Computed values

## Mg2HgZn2Se5 in C2, temperature: 300
r2SCAN+rVV10 results
lattice thermal conductivity along c at 300 K by the Boltzmann equation in r2SCAN: 2.27 W/(m K)

## γ-In₂Se₃ in P6₁, temperature: 300
r2SCAN+rVV10 results
lattice thermal conductivity along c at 300 K by the Boltzmann equation in r2SCAN: 1.21 W/(m K)
experiment: In2Se3 (α1, hexagonal): thermal conductivity = 1.05 W/(m K) (300 K, lattice part)

## AgCuZnSnTe₄ in I4̄, temperature: 300
DFT-r2SCAN results
lattice thermal conductivity along c at 300 K by the Boltzmann equation in r2SCAN: 3.34 W/(m K)

## PbBi2Si3O9(TeO3) in P213, temperature: 300
DFT-r2SCAN results
lattice thermal conductivity along c at 300 K by the Boltzmann equation in r2SCAN: 1.80 W/(m K)

## Rb2Zn3SiP4 in Ibam, temperature: 300
r2SCAN+rVV10 results
lattice thermal conductivity along c at 300 K by the Boltzmann equation in r2SCAN: 1.54 W/(m K)

## NaTmF₄ in P3, temperature: 300
DFT-r2SCAN results
lattice thermal conductivity along c at 300 K by the Boltzmann equation in r2SCAN: 2.72 W/(m K)

## KSbO3 in R-3, temperature: 300
DFT-r2SCAN results
lattice thermal conductivity along c at 300 K by the Boltzmann equation in r2SCAN: 2.75 W/(m K)

## CdGe₆Te₇ in R3, temperature: 300
r2SCAN+rVV10 results
lattice thermal conductivity along c at 300 K by the Boltzmann equation in r2SCAN: 0.67 W/(m K)

## NdTiTaO6 in Pna21, temperature: 300
DFT-r2SCAN results
lattice thermal conductivity along c at 300 K by the Boltzmann equation in r2SCAN: 6.90 W/(m K)

## Ga₂GeO₅ in P1̄, temperature: 300
DFT-r2SCAN results
lattice thermal conductivity along c at 300 K by the Boltzmann equation in r2SCAN: 10.58 W/(m K)

## YBi₃Te₆ in R3̄m, temperature: 300
r2SCAN+rVV10 results
lattice thermal conductivity along c at 300 K by the Boltzmann equation in r2SCAN: 0.66 W/(m K)

## Pb₄Sn₂Sb₂O₁₃ in C222₁, temperature: 300
DFT-r2SCAN results
lattice thermal conductivity along c at 300 K by the Boltzmann equation in r2SCAN: 1.42 W/(m K)

## half-Heusler HfCoAs, temperature: 300
DFT-r2SCAN results
lattice thermal conductivity along c at 300 K by the Boltzmann equation in r2SCAN: 20.22 W/(m K)

## pyrochlore Y₂Ge₂O₇ in Fd3̄m, temperature: 300
DFT-r2SCAN results
lattice thermal conductivity along c at 300 K by the Boltzmann equation in r2SCAN: 7.79 W/(m K)